Computed values

When Fe4Co2SnSi (space group P-4m2) is calculated with DFT (r2SCAN), the N(E_F) including spin-orbit coupling is 0.65 per eV per atom.
We ran r²SCAN+rVV10 on CsRbPuCl4 (space group I4mm) and found that its N(E_F) including spin-orbit coupling is 1.06 per eV per atom.
We ran DFT (r2SCAN) on Zr3IrAl3Si2 (space group P-62m) and found that its N(E_F) including spin-orbit coupling is 0.53 per eV per atom and its atomization energy per atom with SOC is 5.65 eV atom⁻¹.
We ran DFT (r2SCAN) on MnCo3Sb12 (space group R-3) and found that its N(E_F) including spin-orbit coupling is 0.18 per eV per atom.
We ran DFT (r2SCAN) on LaNiRhGaSn (space group P4/nmm) and found that its N(E_F) including spin-orbit coupling is 0.67 per eV per atom.
When TiSnBi (space group Fddd) is calculated with DFT (r2SCAN), the N(E_F) including spin-orbit coupling is 0.55 per eV per atom.
When W4Mo5 (space group I4/mmm) is calculated with DFT (r2SCAN), the N(E_F) including spin-orbit coupling is 0.44 per eV per atom.
When LaNbSn (space group P4/nmm) is calculated with DFT (r2SCAN), the N(E_F) including spin-orbit coupling is 0.43 per eV per atom.
We ran DFT (r2SCAN) on BiInO2 (space group P63/mmc) and found that its N(E_F) including spin-orbit coupling is 0.16 per eV per atom.
We ran DFT (r2SCAN) on Cu2Au6Zn (space group P4_2/mnm) and found that its N(E_F) including spin-orbit coupling is 0.33 per eV per atom.
When Ca5Pt3 (space group I4/mcm) is calculated with DFT (r2SCAN), the N(E_F) including spin-orbit coupling is 0.44 per eV per atom and the atomization energy per atom with SOC is 4.06 eV atom⁻¹.
When CoPt (space group Cm) is calculated with DFT (r2SCAN), the N(E_F) including spin-orbit coupling is 0.73 per eV per atom and the atomization energy per atom with SOC is 4.97 eV atom⁻¹.
We ran DFT (r2SCAN) on Ba3Ir4Sn16 (space group I4/mmm) and found that its N(E_F) including spin-orbit coupling is 0.48 per eV per atom.
We ran r²SCAN+rVV10 on RuV5Te12 (space group C2/m) and found that its N(E_F) including spin-orbit coupling is 0.54 per eV per atom.
When PdAu6In2 (space group C2/m) is calculated with DFT (r2SCAN), the N(E_F) including spin-orbit coupling is 0.29 per eV per atom.
We ran r²SCAN+U on NiIrO4 (space group I4_1md) and found that its N(E_F) including spin-orbit coupling is 0.37 per eV per atom.
When Y2Sc4Sn3O2 (space group I4/mmm) is calculated with DFT (r2SCAN), the N(E_F) including spin-orbit coupling is 0.53 per eV per atom.
We ran DFT (r2SCAN) on Sc4HfN5 (space group Immm) and found that its N(E_F) including spin-orbit coupling is 0.13 per eV per atom and its atomization energy per atom with SOC is 6.78 eV atom⁻¹.
When WMo2Cr (space group P4/mmm) is calculated with DFT (r2SCAN), the N(E_F) including spin-orbit coupling is 0.46 per eV per atom.
When RhPt3Zn4 (space group P4/mmm) is calculated with DFT (r2SCAN), the N(E_F) including spin-orbit coupling is 0.19 per eV per atom and the atomization energy per atom with SOC is 3.89 eV atom⁻¹.
When SrMg2Ir (space group Cmcm) is calculated with DFT (r2SCAN), the N(E_F) including spin-orbit coupling is 0.50 per eV per atom.
When LiSc2Te3 (space group Immm) is calculated with r²SCAN+rVV10, the N(E_F) including spin-orbit coupling is 0.45 per eV per atom.
When Sc2IrPdIn4 (space group Amm2) is calculated with DFT (r2SCAN), the N(E_F) including spin-orbit coupling is 0.51 per eV per atom.
We ran DFT (r2SCAN) on WMoC2 (space group Imm2) and found that its N(E_F) including spin-orbit coupling is 0.04 per eV per atom.